r2SCAN+rVV10 gives Li3Ba2TaN4 (C2/c, #15) a net magnetic moment per formula unit of 0.00 μB.
r2SCAN+rVV10 gives RuC2O2I2 (P-1, #2) a net magnetic moment per formula unit of 0.00 μB.
r²SCAN gives CaCr3V4O12 (P-1, #2) (remark: another spin order may be lower) a net magnetic moment per formula unit of 16.0 μB.
GGA-PBE gives Lu3Co6Ni2Ga (P63/mmc, #194) (remark: another spin order may be lower) a net magnetic moment per formula unit of 6.83 μB.